Simulation summary

formula, symmetry, method, remark, result
Ga4AlAs4Sb, R3m, r²SCAN, -, "volume of the conventional unit cell (hexagonal axes, 30 atoms) 718.8 Å³"
CrMoN2, P63/mmc, AM05, doubtful, cell volume 70.42 Å³; number of atoms in the cell 8; volume per atom 8.802 Å³
PbGeSe2, P4/nmm, HSE, -, unit cell volume 214.6 Å³; number of atoms in the cell 8; volume per atom 26.83 Å³
CsRbNp2Cu2S6, Amm2, GGA-PBEsol, -, conventional cell volume 583.3 Å³; number of atoms in the cell 24; volume per atom 24.30 Å³
zircon-type yttrium phosphate, -, GGA-PBEsol, -, cell volume 285.2 Å³; number of atoms in the cell 24
CdZnS2, R3m, GGA-PBEsol, -, volume of the conventional unit cell (hexagonal axes) 262.6 Å³; number of formula units Z 3; volume per atom 21.88 Å³
Pt3Te2Se4, Cm, optB88-vdW, -, volume of the conventional unit cell (18 atoms) 421.3 Å³
LiMoOsAl, F-43m, r²SCAN+SOC, -, volume of the conventional unit cell 220.3 Å³; number of formula units Z 4